Task: estimate the r2SCAN+D3(BJ) result for CTe2 in R-3c.
Answer: unit cell volume (hexagonal axes, 72 atoms) 2494 Å³

Task: estimate the GGA-PBEsol result for BaBi2B2O7 in No. 155.
Answer: unit cell volume (hexagonal axes) 516.0 Å³ and number of formula units Z 3

Q: What does MACE-MPA-0+D3(BJ) (machine-learned potential) give for InGa3O6 in No. 146?
A: The unit cell volume (hexagonal axes, 30 atoms) is 316.1 Å³.

Task: estimate the PBE+rVV10L result for TiSi in Cmmm.
Answer: unit cell volume 58.04 Å³ and number of formula units Z 2

Task: estimate the r²SCAN result for CdZnS2 in Pna21.
Answer: unit cell volume (16 atoms) 357.0 Å³ and volume per atom 22.31 Å³

Task: estimate the HSE06 result for SiO2 in I-4.
Answer: unit cell volume 391.2 Å³, number of formula units Z 8 and volume per atom 16.30 Å³

Q: What does MS-B86bl give for Sr3Ca3As4N2 in No. 189?
A: The unit cell volume is 305.7 Å³ and the number of formula units Z is 1.

Task: estimate the r²SCAN result for Mn3PdPt2Ni6 in No. 12.
Answer: unit cell volume (Z = 2) 300.8 Å³

Q: What does PET-OMat-S (machine-learned potential) give for Hf2WC3 in I4/mmm?
A: The unit cell volume (Z = 2) is 140.9 Å³.

Q: What does HSE06 give for Ta5Ru in No. 65?
A: The unit cell volume (12 atoms) is 204.5 Å³.

Task: estimate the r2SCANh result for Zn7BeIn8Al8O32 in No. 42.
Answer: unit cell volume (Z = 4) 2522 Å³ and volume per atom 11.26 Å³

Q: What does r²SCAN give for SrLaPt2 in P21/m?
A: The unit cell volume (Z = 2) is 207.5 Å³ and the volume per atom is 25.94 Å³.

Task: estimate the r²SCAN result for Mo3O7F2 in No. 5.
Answer: unit cell volume (24 atoms) 336.5 Å³ and volume per atom 14.02 Å³

Q: What does GGA-PBE give for YScInN3 in No. 107?
A: The unit cell volume (Z = 2) is 158.5 Å³ and the volume per atom is 13.21 Å³.

Q: What does GGA-PBEsol give for Sn2Si3Ge in No. 4?
A: The unit cell volume (Z = 2) is 262.8 Å³.

Q: What does r²SCAN give for Pt6AsS11 in No. 10?
A: The unit cell volume is 782.6 Å³, the number of atoms in the cell is 36 and the volume per atom is 21.74 Å³.

Task: estimate the r²SCAN result for K2ZnS2 in No. 72.
Answer: unit cell volume (20 atoms) 523.5 Å³

Task: estimate the r²SCAN result for AcCuPu2N4 in Cmcm.
Answer: unit cell volume (32 atoms) 478.7 Å³

Task: estimate the r²SCAN result for LaTiAlGe2 in No. 119.
Answer: unit cell volume 203.2 Å³ and number of formula units Z 2

Task: estimate the PET-OMAD-S (machine-learned potential) result for MgAuIn in F-43m.
Answer: unit cell volume (12 atoms) 265.8 Å³

Task: estimate the GGA-PBE result for Cs2CaSnBr6 in No. 123.
Answer: unit cell volume 399.5 Å³ and number of atoms in the cell 10

Task: estimate the GGA-PBEsol result for Cd2ZnSeTe2 in No. 156.
Answer: unit cell volume 357.9 Å³ and number of atoms in the cell 12

Task: estimate the r2SCAN+U result for Cs2Ni(O2)2 in No. 71.
Answer: unit cell volume 327.9 Å³ and number of atoms in the cell 14

Task: estimate the LDA result for kesterite-type copper zinc silicon selenide.
Answer: unit cell volume (Z = 2) 323.8 Å³

Task: estimate the PET-OMAD-S (machine-learned potential) result for SrCaAg2Cu2Si4 in No. 21.
Answer: unit cell volume 354.1 Å³ and number of atoms in the cell 20

Task: estimate the r²SCAN result for KRhO2 in No. 194.
Answer: unit cell volume 101.0 Å³, number of formula units Z 2 and volume per atom 12.62 Å³

Task: estimate the r²SCAN result for Hf3ZrO8 in No. 10.
Answer: unit cell volume 150.2 Å³ and number of formula units Z 1

Q: What does PET-OMat-S (machine-learned potential) give for monoclinic Ga2S3 in Cc?
A: The unit cell volume is 458.3 Å³, the number of atoms in the cell is 20 and the volume per atom is 22.91 Å³.

Task: estimate the GFN1-xTB (tight binding) result for Ti3VCN3 in No. 99.
Answer: unit cell volume 70.33 Å³ and number of atoms in the cell 8

Task: estimate the PET-MAD-S 1.6 (machine-learned potential) result for W3Mo2Si10 in No. 69.
Answer: unit cell volume 798.6 Å³ and number of atoms in the cell 60

Q: What does r²SCAN give for MnRhPdPt in No. 47?
A: The unit cell volume is 57.92 Å³ and the number of formula units Z is 1.

Task: estimate the GGA-PBEsol result for Ba2BiTaO6 in No. 123.
Answer: unit cell volume (10 atoms) 156.5 Å³